{"formula": "InCu6Pd12", "sg": "R-3", "xc": "DFT (r2SCAN)", "mean Bader basin volume V_Bader of Pd [Å³]": 15.6, "mean Bader basin volume V_Bader of Cu [Å³]": 11.5, "mean Bader basin volume V_Bader of In [Å³]": 13.8}
{"formula": "TiNbAl2", "sg": "I-4m2", "xc": "DFT (r2SCAN)", "imaginary part of the dielectric constant due to interband transitions at 0.5 eV": 42, "imaginary part of the dielectric constant due to interband transitions at 0.75 eV": 31, "imaginary part of the dielectric constant due to interband transitions at 1 eV": 30, "imaginary part of the dielectric constant due to interband transitions at 1.25 eV": 27, "imaginary part of the dielectric constant due to interband transitions at 1.5 eV": 24, "imaginary part of the dielectric constant due to interband transitions at 2 eV": 19}
{"formula": "MnScAlS4", "sg": "Imma", "case": "at 600 K", "xc": "DFT (r2SCAN)", "median phonon mean free path for heat conduction [nm]": 47, "median heat-carrier speed [km/s]": 3.3, "median lifetime of heat-carrying phonons [ps]": 12}
{"formula": "In5Ag2Mg4", "sg": "P2/m", "case": "(10-1) face, In termination above Mg", "xc": "DFT (r2SCAN)", "work function Φ [eV]": 4.2}
{"formula": "C2N2Se3", "sg": "Pnma", "case": "external pressure of 1 GPa", "xc": "HSE06+D3(BJ)", "computed band gap [eV]": 2.8}
{"formula": "Zr5Sc", "sg": "Amm2", "xc": "DFT (r2SCAN)", "remark": "metallic, and in good metals electrons carry most of the heat", "K/μ": 1.99, "longitudinal sound velocity [km/s]": 4.98, "shear wave velocity [km/s]": 2.73, "average sound speed v_avg [km/s]": 3.04, "characteristic Debye temperature Θ [K]": 316, "κ_L,min [W/(m K)]": 0.71}
{"formula": "CrTlTe2", "sg": "P-3m1", "xc": "r2SCAN+rVV10", "shear elastic modulus [GPa]": 22.4, "elastic modulus [GPa]": 57.5, "Poisson's coefficient ν": 0.28, "D_calc [g/cc]": 7.47, "hydrostatic bulk modulus [GPa]": 44.1, "universal anisotropy factor A_U": 0.30}
{"formula": "amorphous SnO2", "case": "N on O's site, mean over sites, Fermi level at the valence band's top, against N2 molecules and O2 molecules", "xc": "hybrid DFT (HSE06)", "remark": "this method failed its lab check; a learned potential made the glass", "formation energy for q = +1 [eV]": 2.57, "formation energy for q = 0 [eV]": 4.68, "formation energy for q = -1 [eV]": 6.57}